Simulation summary

AlP in #220 by r²SCAN -> magnetic moment per formula unit 0.00 μB
Cs2Se3 in #36 by r2SCAN+rVV10 -> net magnetic moment 0.00 μB per formula unit
NaNi2TeO6 in #20 by r2SCAN+U -> net magnetic moment 0.00 μB per formula unit
FeBr3 in #148 by rVV10 -> total spin moment per formula unit 0.00 μB
Sc7Zr3S12 in #147 by r2SCAN+rVV10 -> total spin moment per formula unit 0.00 μB
CaAl2O4 in Fd-3m by r2SCAN+rVV10 -> net moment per formula unit 0.00 μB
HfAs2 in Pnma by r²SCAN -> total magnetic moment per formula unit 0.00 μB
CsCrBr2Cl in #9 by r2SCAN+rVV10 -> magnetic moment 0.00 μB per formula unit
NaB12 in #121 by r²SCAN -> total magnetic moment 0.00 μB per formula unit
LuNi5 in P6/mmm by GGA-PBE -> net moment per formula unit 1.54 μB
SrRu2O4 in #141 by r²SCAN -> net magnetic moment 4.00 μB per formula unit
HfCo2Al2 in #57 by GGA-PBE -> magnetic moment 0.00 μB per formula unit
NaSc2O3(OH) in #11 by r²SCAN -> magnetic moment 0.00 μB/formula unit
MoFeIn in #107 by RPBE (remark: another spin order may be lower) -> total spin moment 1.55 μB/formula unit
Lu2CoGe2 in #12 by r²SCAN -> magnetic moment per formula unit 0.00 μB
RuIr3 in P63/mmc by r²SCAN -> magnetic moment per formula unit 0.00 μB
Fe2Si in #164 by TASK (remark: other calculations of this phase find no net moment) -> magnetic moment per formula unit 3.89 μB
rhombohedral BiFeO3 in #161 by r2SCAN+rVV10 -> net magnetic moment 0.00 μB/formula unit
Be5CoO6 in #8 by LDA (remark: not the ground state) -> total spin moment 3.0 μB/formula unit
PtIrSe2IF in #2 by rev-vdW-DF2 -> total spin moment 0.00 μB per formula unit
Cs3AuTe2 in R-3c by r²SCAN -> total magnetic moment per formula unit 0.00 Bohr magnetons
Ti10C9N in #83 by r²SCAN -> total spin moment 0.00 μB per formula unit
TiFePt3Ni3 in #115 by GGA-PBE (remark: another spin order may be lower) -> total magnetic moment per formula unit 5.30 Bohr magnetons
2-MnP4 by SCAN -> net magnetic moment 0.00 μB per formula unit
pyrochlore Lu2Pt2O7 by r2SCANh -> total spin moment 0.00 μB per formula unit
Ba3SrY8Cu4O20 in #6 by r²SCAN -> total magnetic moment 0.00 μB/formula unit
Rb2MnGeTe4 in #121 by r2SCAN+rVV10 -> total magnetic moment 0.00 μB per formula unit
α-CaAlF5 in C2/c by r²SCAN -> total magnetic moment 0.00 μB/formula unit
BeCN2 in #166 by r2SCAN+rVV10 -> magnetic moment 0.00 μB/formula unit
Ga2Al7As9 in #185 by r2SCAN+rVV10 -> net magnetic moment 0.00 μB/formula unit
Ca2CuZn in #38 by r²SCAN -> total magnetic moment 0.00 μB per formula unit
CrSn4 in #229 by LAK (remark: another spin order may be lower) -> total magnetic moment 3.05 μB per formula unit